Calculated properties

compound; space group; case; method; result
Np2H4S; R-3m; Mössbauer hyperfine parameters of 237Np; r2SCAN; isomer shift against NpAl2 (Np) 20 mm/s
Ag2NiNpO6; R-3; Mössbauer hyperfine parameters of 237Np; r2SCAN; isomer shift against NpAl2 (Np) -76 mm/s
LiNpS2; I41/amd; 237Np Mössbauer spectrum; r2SCAN; isomer shift against NpAl2 (Np) 21 mm/s
CsNpF8; P4/nmm; Mössbauer hyperfine parameters of 237Np; r2SCAN; "isomer shift against NpAl2 (Np) -79 mm/s; quadrupole coupling (Np) 133.06 mm/s; field gradient Vzz (Np) 68.0 ×10²¹ V/m²; field gradient's asymmetry (Np) 0.00"
Tl3NpSb2Te6; C2/m; Mössbauer hyperfine parameters of 237Np; r2SCAN+rVV10; isomer shift against NpAl2 (Np) 21 mm/s
NpSn2Cl8; C2/m; Mössbauer hyperfine parameters of 237Np; r2SCAN+rVV10; isomer shift against NpAl2 (Np) -4 mm/s